- tetragonal scheelite bismuth vanadate: hybrid DFT (HSE06) calculated band gap 3.24 eV
- chromium oxybromide (space group Pmmn): r²SCAN+U+rVV10 density 4.71 g/cm³, energy above competing phases 59 meV/atom
- CuAlO<sub>2</sub>–CuGaO<sub>2</sub> alloy (50% CuGaO<sub>2</sub>) doped with Mg to 10^20.14 cm⁻³, grown at 950 °C, anion share 0.7, copper share 1 and a hydrogen partial pressure of 10^−2 bar, with a post-growth anneal at 600 °C: r²SCAN (remark: hydrogen from H2 or its compound with the anion, whichever gives it the lower chemical potential; in holes, at the solubility limit) log10 of the doping limit per cm³ 20.99
- SrGa<sub>4</sub> (space group I4/mmm): r²SCAN+D3(BJ) density of states within about 0.2 eV of the Fermi level 0.177 states/eV per atom
- ordered Na<sub>1.75</sub>Li<sub>0.25</sub>Se (space group P-43m): DFT (PBEsol) density 2.686 g/cm³, mean distance to the nearest neighbour 2.868 Å, lattice constant a 6.688 Å, mean distance from Li to its 4 nearest neighbours 2.812 Å, mean distance from Na to its 4 nearest neighbours 2.909 Å
- KPt2S3 (space group R-3m): r²SCAN+rVV10 density 6.46 g/cm³, energy above competing phases -33 meV/atom, cohesive energy 4.51 eV/atom; vs experimental value: KPt2S3 (phase not stated): density = 6.44 g/cm³ (288 K)
- BaSn<sub>2</sub>P<sub>2</sub> (space group R-3m): DFT (r2SCAN) calculated least direct gap 0.11 eV
- NaAlSi<sub>2</sub>O<sub>6</sub> jadeite: DFT (PBE) density 3.22 g/cm³, energy above competing phases 31 meV/atom, cohesive energy 5.96 eV/atom; vs experimental value: density = 3.34 g/cm³ (jadeite, specific gravity)
- L12 HfIr<sub>3</sub>, (001)-plane biaxial strain: -1.2%: PET-OMAD-S (machine-learned potential) lowest optical phonon at the zone centre (negative if imaginary) 132.7 cm⁻¹
- Li<sub>3</sub>Mg<sub>2</sub>Co<sub>3</sub>O<sub>8</sub> (space group R-3m): r²SCAN+rVV10 net magnetic moment 0.00 μB/atom
- Li<sub>4</sub>Si<sub>3</sub>O<sub>8</sub> (space group I-4): DFT (r2SCAN) formation energy -2.73 eV/atom
- PbSnS<sub>2</sub>(010) slab (space group Amm2), 6.1 Å thick: HSE06@PBE surface electron affinity 3.79 eV
- Mg<sub>2</sub>Sc (space group P6<sub>3</sub>/mmc), neutral Vac<sub>Sc</sub>, 24-atom supercell, Mg-rich conditions: MACE-MPA-0 (machine-learned potential) formation energy 1.58 eV
- L12 NbRh<sub>3</sub>: PET-OMAD-S (machine-learned potential) bulk modulus 249 GPa
- rock-salt TiN (space group Fm-3m), +2% uniaxial strain along [111], other dimensions held: DFT (PBEsol) phonon-limited resistivity at 300 K 15.8 μΩ cm; vs experimental value: unstrained TiN (fcc, Fm-3m): resistivity = 21.7 μΩ cm (293 K)
- LiMg<sub>2</sub>Al<sub>2</sub>B<sub>10</sub> (space group P6/mmm): DFT (r2SCAN) logarithmic mean energy of the phonons that couple 63.2 meV, London penetration depth without defects in r2SCAN 38 nm, coherence length without defects in r2SCAN 456 nm, spread of the superconducting gap over the Fermi surface in r2SCAN 370 %, product of λ and the phonons' mean square energy in r2SCAN 2310 meV²